Compound	Space group	Case	Functional	Remark	Result	experiment
cubic MnS2 (manganese disulphide)	#227	-	DFT-HSE06	-	maximum site-projected spin moment 3.355 μB	MnS2 (pyrite, Pa-3): ordered moment = 5 μB (for Mn)
monoclinic Au2BaSe2	#12	-	DFT-r2SCAN	-	magnetization M 0.00 μB/atom	-
orthorhombic Al2Re3MoB4	#38	-	DFT (LDA)	-	TDDFT absorption depth at 30.4 nm 27.8 nm; TDDFT absorption depth at 58.4 nm 6.9 nm; reflectivity at 30.4 nm (TDDFT) 0.63 %; reflectivity at 58.4 nm (TDDFT) 37.5 %	-
trigonal Pd4Na7As	#156	-	DFT-PBEsol	-	atomic volume 24.4 Å³/atom	-
TaSe2 (tantalum(IV) selenide)	-	2D form, bilayer, parallel stacking, Se over Se	DFT-PBEsol	-	electronic DOS in a window of about ±0.2 eV centered on the Fermi energy 0.792 states/eV per atom	-
trigonal TiMnBr4	#164	double counting: following, kelvin: 600	PBEsol+DMFT at 600 K, paramagnetic	-	DMFT band gap in the paramagnetic phase 1.2 eV; largest long-lived local moment along one axis in paramagnetic DMFT 4.9 μB; largest instantaneous local magnetic moment along one axis from DMFT 4.88 μB	-
BiSbSTe2	-	2D form	PET-MAD-S 1.6 (machine-learned potential)	doubtful: it includes the strain energy of another functional's geometry	ΔH_f -0.18 eV atom⁻¹	-
trigonal WCs4SeO6	#143	-	DFT (LDA)	doubtful	reciprocal of the direction-averaged inverse hole effective mass 1.272 m₀	-